crystal; space group; system; expt.; method; theoretical band gap [eV]
B8 BeSe; -; P = 8 GPa; BeSe (F-43m) at ambient pressure: band gap 4.2 eV; GW (G0W0@r2SCAN); 0.98
Mn2Fe3Al4; #164; P = 8 GPa; -; WC; 0.00